{"compound": "C12H30I4N2", "space_group": "#12", "method": "HISS+SOC", "theoretical smallest direct gap [eV]": 2.851}
{"compound": "Ba2ReH7", "space_group": "#8", "system": "ε_biax = +1.6% in the (001) plane", "method": "r²SCAN", "lowest optical phonon at the zone centre (negative if imaginary) [cm⁻¹]": -71.06, "mean electronic relative permittivity": 4.160, "long-wavelength refractive index (mean over directions)": 2.040}
{"compound": "Na4HgAs2", "space_group": "R-3m", "method": "r²SCAN+SOC", "valence spin splitting [meV]": 0.00, "valence spin splitting coefficient α [eV Å]": 0.00, "conduction spin splitting [meV]": 0.00, "conduction spin splitting coefficient α [eV Å]": 0.00}
{"compound": "Ta3Mn", "space_group": "#223", "system": "neutral Ta_Mn center, 32-atom supercell", "method": "HSE12s", "remark": "doubtful: the cells may be in different spin or electronic states, so their differences needn't come from the stated change", "density of states within about 0.4 eV of the Fermi level [states/eV per atom]": 0.703}
{"compound": "Ti2O2N", "space_group": "#12", "method": "r²SCAN", "energy above competing phases [meV/atom]": 29, "states at Fermi level [per eV per atom]": 0.28}
{"compound": "Ba3IrO7", "space_group": "#127", "method": "r²SCAN", "energy of formation [eV/atom]": -1.97}
{"compound": "CaSnIrO6", "space_group": "P-31c", "method": "r²SCAN", "remark": "without LO-TO splitting", "top optical phonon [cm-1]": 704}
{"compound": "TcFe2B", "space_group": "#63", "system": "double counting: fixed, bands: pbesol, kelvin: 600", "method": "PBEsol+DMFT at 600 K with a fixed double counting", "magnetic ions' share of the states at the poorer edge of the gap by DMFT, taken as 0 if there is no gap or a wide band sets it [%]": 0.00}